First-principles data

Compound & Symmetry & Case & Theory & Remark & Result \\
\hline
TiVMnN & I4mm & - & DFT (r2SCAN) & - & reflectance (450 nm) 50 %; reflectance (550 nm) 49 %; reflectance (633 nm) 49 %; reflectance (650 nm) 49 % \\
CsTlCoCl6 & C2 & - & hybrid DFT (HSE06) & - & computed band gap 3.40 eV \\
orthorhombic Ge3Pt2 & Pnma & - & DFT (r2SCAN) & - & shear modulus 64.2 GPa; Young's modulus 166 GPa; Poisson ratio 0.29; density 11.5 g/cm³; hydrostatic bulk modulus 130 GPa; universal anisotropy index 0.84 \\
rhombohedral CuF12Na6 & R-3 & - & DFT (r2SCAN) & - & hole mass (in the ab plane) 5.7 m_e; hole mass (along c) 9.7 m_e \\
tetragonal MnNi2PtW2 & P4mm & under biaxial strain of -0.8% in the (100) plane & PET-OMat-S (machine-learned potential) & - & energy relative to the unstrained cell 2.436 meV/atom; mean in-plane stress, positive in tension -3.669 GPa \\
Bi5O7Br & Cmce & - & hybrid DFT (HSE06) & - & computed least direct gap 3.95 eV; computed band gap with spin-orbit coupling 3.57 eV; computed least direct gap with spin-orbit coupling 3.66 eV \\
AgCuSnTe3 & P21/m & - & r2SCAN+rVV10 & metallic, and in good metals electrons carry most of the heat & bulk over shear modulus 3.56; longitudinal sound speed 2.82 km/s; transverse sound speed 1.27 km/s; mean sound speed 1.44 km/s; Debye temperature 144 K; minimum lattice thermal conductivity 0.34 W/(m K) \\
Sr3Rh8B6 & Fmmm & holes & r2SCAN+SOC & The undoped crystal's own electrons and holes change the coefficient by 10 μV/K or more up to 10²¹ per cm³ at 300 K, up to 10²¹ at 600 K and up to 10²¹ at 900 K, and the second set's often at heavier doping and lower temperature too. Those values, of which some even have their sign reversed, hang on the overlap, and on giving electrons and holes the same relaxation time. r2SCAN can close a real gap. HSE06 gives these bands no gap & Seebeck coefficient at 600 K (doping 1e+18 per cm³) 2 μV/K; Seebeck coefficient at 600 K (doping 1e+19 per cm³) 2 μV/K; Seebeck coefficient at 600 K (doping 1e+20 per cm³) 2 μV/K; Seebeck coefficient at 600 K (doping 1e+21 per cm³) -3 μV/K \\
YbGeI4 & C2/m & - & r2SCAN+rVV10 & - & energy above hull 26 meV/atom; cohesive energy 3.04 eV/atom; density 5.57 g/cm³; formation energy with spin-orbit coupling -0.994 eV/atom \\
orthorhombic Cu5LaZn7 & Imm2 & - & DFT (r2SCAN) & - & electrons per atom (filled shells, Zn 3d) 10; band centre from the Fermi level (filled shells, Zn 3d) -7.52 eV \\
Fd-3m ZrW2(110) on R-3c NdAlO3(10-14) & - & - & r2SCAN+rVV10 & this method failed a lab check: work of separation & work of separation 2.39 J/m² \\
monoclinic EuFe2O12Se4 & P2/m & - & r2SCAN+U & - & electrons per atom (filled shells, Se 4p) 2.0; band centre from the Fermi level (filled shells, Se 4p) -6.32 eV; electrons per atom (filled shells, O 2p) 4.8; band centre from the Fermi level (filled shells, O 2p) -4.22 eV \\
monoclinic BiCaFO2 & P2_1/m & - & r2SCAN shifted to the HSE06 gap & - & refractive index at long wavelengths 1.96; electronic permittivity 3.84; refractive index at 589 nm 2.03; birefringence at long wavelengths 0.102; birefringence at 589 nm 0.120; Abbe number 19 \\
In28.7Ga4.8Sn3.6Zn2.8O60.2 glass & - & - & r2SCAN+rVV10 & a learned potential made the glass & Cahill-Pohl minimum thermal conductivity at 300 K 0.89 W/(m K); Cahill-Pohl minimum thermal conductivity at high temperature 0.98 W/(m K); longitudinal speed of sound 4.88 km/s; transverse speed of sound 2.49 km/s \\
hexagonal Ge3Ni5 & P-62m & - & DFT (r2SCAN) & - & density 8.65 g/cm³; energy above competing phases 37 meV/atom; cohesive energy 4.60 eV/atom; states at Fermi level 0.55 per eV per atom \\
orthorhombic AlPt2 & Pnma & - & DFT (r2SCAN) & - & elastic constant (C11) 321 GPa; elastic constant (C12) 179 GPa; elastic constant (C13) 159 GPa; elastic constant (C22) 330 GPa; elastic constant (C23) 192 GPa; elastic constant (C33) 313 GPa \\
cubic At6Cs2NaPu & Fm-3m & - & r2SCAN+rVV10 & One compound that might be among its lowest competing phases, Na2PuAt6 (structure by analogy, space group P1, with 36 atoms in its primitive cell), went uncalculated, so the energy above the hull may be too low & energy above hull 52 meV/atom \\
orthorhombic BaCaMgSr & Pmm2 & superlattice period 3 + 3 & MACE-MPA-0 (machine-learned potential) & - & shear modulus (Hill average) 8.83 GPa; Young's modulus (Hill average) 22.36 GPa; Poisson's ratio (Hill average) 0.266; longitudinal speed of sound in a polycrystal 3.207 km/s; transverse speed of sound in a polycrystal 1.810 km/s; elastic Debye temperature 169.1 K \\
cubic PPtSr & P2_13 & - & DFT (r2SCAN) & - & electrons per atom (filled shells, Pt 5d) 9.1; band centre from the Fermi level (filled shells, Pt 5d) -3.94 eV; electrons per atom (filled shells, P 3p) 4.1; band centre from the Fermi level (filled shells, P 3p) -4.05 eV \\
orthorhombic Ba2InTe5Y & Cmc2_1 & - & r2SCAN+rVV10 shifted to the HSE06 gap & - & computed onset above band gap 0.13 eV; onset of direct absorption at 10 per μm 2.61 eV; direct absorption at 589 nm 4.5 per μm; efficiency of an ideal solar cell 0.5 μm thick by direct absorption 27.9 % \\
orthorhombic Ca2HfO4 & Pbam & O self-interstitial & r2SCAN with HSE06 band edges & further charges may be stable & zero phonon line (electron capture at charge -1) 3.17 eV; relaxation energy (electron capture at charge -1) 1.54 eV; mean phonon energy (electron capture at charge -1) 60 meV; lower bound on the Huang Rhys factor (electron capture at charge -1) 25.7; classical barrier to nonradiative capture (electron capture at charge -1) 0.43 eV; emission peak if radiative (electron capture at charge -1) 1.64 eV \\
orthorhombic Ag2Ga3Y2 & Cmcm & - & DFT (r2SCAN) & - & colour CIELAB (L*) 75; colour CIELAB (a*) -1; colour CIELAB (b*) 3; colour CIELAB (C*) 3 \\
filled skutterudite CeFe4P12 & Im-3 & Si-for-P substitution, at the allowed chemical potentials that minimize its formation energy & r2SCAN with HSE06 band edges & - & formation energy with Fermi level in mid gap 0.69 eV \\
tetragonal AlGeNi14 & P4/mmm & - & DFT (r2SCAN) & - & electrons per atom (filled shells, Ni 3d) 8.8; band centre from the Fermi level (filled shells, Ni 3d) -2.29 eV; electrons per atom (filled shells, Al 3p) 2.5; band centre from the Fermi level (filled shells, Al 3p) -4.42 eV; electrons per atom (filled shells, Ge 4s) 1.5; band centre from the Fermi level (filled shells, Ge 4s) -10.03 eV \\